Calculated properties

r²SCAN gives CaCrFeC2 (I-4m2) a plasma frequency of 3.05 eV, a square root of the mean-square Fermi velocity of 3.38 ×10⁵ m/s, a ρ·λ of 18.3 ×10⁻¹⁶ Ω m², a lowest plasma frequency ω_p of 1.55 eV, a largest principal value of ω_p of 3.57 eV and a product of bulk resistivity and mean free path (ρ_0λ) along the optimal axis of 13.4 ×10⁻¹⁶ Ω m². r²SCAN gives Sr₃Ca₂Au (Immm, #71) a plasma frequency of 3.00 eV, a square root of the mean-square Fermi velocity of 4.41 ×10⁵ m/s, a ρ·λ of 25.9 ×10⁻¹⁶ Ω m², a lowest plasma frequency ω_p of 2.75 eV, a largest principal value of ω_p of 3.38 eV and a product of bulk resistivity and mean free path (ρ_0λ) along the optimal axis of 20.6 ×10⁻¹⁶ Ω m². r²SCAN gives Ce₆Mg₂₃As (Fm-3m, #225) a plasma frequency of 1.97 eV, a square root of the mean-square Fermi velocity of 2.46 ×10⁵ m/s, a ρ·λ of 36.5 ×10⁻¹⁶ Ω m² and a transport spin polarization P_t of -11 %. r2SCAN+rVV10 predicts that YZrTe₄ (P2/m, #10) has a plasma frequency of 2.98 eV, a square root of the mean-square Fermi velocity of 5.20 ×10⁵ m/s, a ρ·λ of 30.8 ×10⁻¹⁶ Ω m², a lowest plasma frequency ω_p of 2.44 eV, a largest principal value of ω_p of 3.31 eV and a product of bulk resistivity and mean free path (ρ_0λ) along the optimal axis of 25.4 ×10⁻¹⁶ Ω m².